Calculations on tetragonal Rh$_3$InAl$_2$ (P4/mmm) with r²SCAN yield a D(E$_F$) of 0.28 per eV per atom.

Calculations on orthorhombic La$_3$Ir$_2$Pd$_2$Ge$_4$ (Immm) with r²SCAN yield an absorptive part of the interband relative permittivity at 3 eV of 11 and an absorptive part of the interband relative permittivity at 5 eV of 8.8.

Calculations on monoclinic cobalt phosphoselenide (P2$_1$/c) with r²SCAN yield a conduction-band effective mass of 1.00 m_0.

With r²SCAN, we obtain for tetragonal K$_2$AlH$_5$ (P4/mmm) a frequency of the lowest Γ-point optical mode (negative values denote imaginary frequencies) of 103.9 cm-1, a mean high-frequency relative permittivity of 2.766, a static refractive index n(0) averaged over directions of 1.663 and a linear birefringence (e-ray index minus o-ray index) of 0.095.

Calculations on tetragonal Cu$_5$Au$_4$ (I4/mmm) with r²SCAN yield a density of states at the Fermi level with spin-orbit coupling of 0.27 per eV per atom.

Calculations on tetragonal VCu$_6$In (P4/mmm) with r²SCAN (remark: not the ground state) yield an average volume per atom of 13.1 A^3/atom.

With r²SCAN, we obtain for BaZn(SeO3)2 (P21/c) a low-frequency dielectric constant of 8.9.

Calculations on a neutral molybdenum-on-vanadium antisite defect (Mo$_\text{V}$) in rhombohedral VMoF$_6$ (R$\bar{3}$) (simulation box of 32 atoms) with r2SCANh yield a calculated maximum gap around the Fermi energy of 1.373 eV, a calculated ε(lowest unoccupied) − ε(highest occupied) of 1.373 eV, a total magnetic moment per cell of 21 Bohr magnetons and a largest atomic spin magnetic moment of 2.007 Bohr magnetons.

Calculations on triclinic Cu$_6$Ge$_5$O$_{14}$(CO$_4$) (P1) with r2SCAN+U yield a compression modulus of 71 GPa.

With r²SCAN, we obtain for cubic TiCo$_7$ (Fm$\bar{3}$m) (at the lattice parameters of TiRh$_7$) (remark: doubtful) a mean NN distance of 2.693 Å and a ⟨d⟩ from the Co site to its 12 NNs of 2.693 Å.

With r²SCAN, we obtain for orthorhombic Cs$_4$Zn$_3$F$_{10}$ (Cmce) a root mean square displacement (RMSD) of Cs along the crystallographic a axis at 298 K of 0.126 Å, a r.m.s. amplitude of vibration of cesium parallel to the b axis at 298 K of 0.127 Å, a r.m.s. amplitude of thermal vibration of Cs along the c-axis at T = 298 K of 0.151 Å, a root mean square displacement (RMSD) of Zn along the crystallographic a axis at 298 K of 0.107 Å, a r.m.s. amplitude of vibration of zinc parallel to the b axis at 298 K of 0.109 Å and a r.m.s. amplitude of thermal vibration of Zn along the c-axis at T = 298 K of 0.102 Å.

Calculations on tetragonal LiH$_4$WNS$_4$ (I$\bar{4}$) with HSE06+D3 yield a unit cell dimension a of 7.973 Å, a lattice constant c of 5.922 Å, a crystal density of 2.974 g/cc and a mean NN distance of 1.681 Å.

With r2SCAN + spin-orbit coupling, we obtain for n-type carriers in tetragonal Ba$_5$Sn$_3$ (I4/mcm) (remark: The undoped crystal's own electrons and holes change the coefficient by 10 μV/K or more up to 10²⁰ per cm³ at 300 K, up to 10²¹ at 600 K and up to 10²¹ at 900 K, and the second set's often at heavier doping and lower temperature too. Those values, of which some even have their sign reversed, hang on the overlap, and on giving electrons and holes the same relaxation time. r2SCAN can close a real gap. HSE06 gives these bands no gap) a S at carrier concentration 1e+18 cm⁻³ and T = 600 K of 36 μV K⁻¹, a S at carrier concentration 1e+19 cm⁻³ and T = 600 K of 35 μV K⁻¹, a S at carrier concentration 1e+20 cm⁻³ and T = 600 K of 24 μV K⁻¹ and a S at carrier concentration 1e+21 cm⁻³ and T = 600 K of -52 μV K⁻¹.

With HSE06 + spin-orbit coupling, we obtain for n-type carriers in rhombohedral cesium hexafluoroaurate (R$\bar{3}$) (remark: The electrons are so heavy that they may hop rather than move in bands, which the calculation assumes) a S at carrier concentration 1e+18 cm⁻³ and T = 600 K of -847 μV K⁻¹, a S at carrier concentration 1e+19 cm⁻³ and T = 600 K of -649 μV K⁻¹, a S at carrier concentration 1e+20 cm⁻³ and T = 600 K of -450 μV K⁻¹ and a S at carrier concentration 1e+21 cm⁻³ and T = 600 K of -250 μV K⁻¹.

With r2SCAN+D3(BJ), we obtain for tetragonal Rb$_2$PBr$_5$ (I4mm) a calculated E$_g$^dir of 2.886 eV.

With r²SCAN, we obtain for trigonal CuScS$_2$ (P3m1) a mean net atomic charge of Cu from Bader analysis of 0.55 e, a mean net atomic charge of Sc from Bader analysis of 1.84 e and a mean net atomic charge of S from Bader analysis of -1.19 e.